Simulation summary

BaScMg4 (F-43m, #216)
functional: DFT (r2SCAN)
mean Bader atomic volume of barium: 31.0 Å3
mean Bader atomic volume of scandium: 24.6 Å3
mean Bader atomic volume of magnesium: 28.1 Å3

C10H16N4O8P2 (P-1, #2)
functional: r²SCAN+rVV10 shifted to the HSE06 gap
n(589 nm) at 44° from the a axis: 1.55
principal index of refraction at λ = 589 nm with vibration direction 23° from c: 1.81
n(589 nm) at 48° from the a axis: 2.31

huntite-type NdFe3(BO3)4
functional: r²SCAN+U
AFM transition temperature T_N with 4f local moments omitted: 36 K
mean-field ordering temperature excluding 4f moments: 61 K
Weiss constant θ without 4f-electron moments: -101 K
energy span of the magnon dispersion: 7.8 meV
maximum spin wave speed c_max: 3.0 km/s
min. magnon speed: 2.1 km/s

MgHg4STe4 (I-4m2, #119), +1.5% biaxial strain in the (001) plane, other dimensions held
functional: DFT (PBEsol)
remark: without LO-TO splitting
highest phonon wavenumber at q = 0 (without LO–TO splitting): 255 cm-1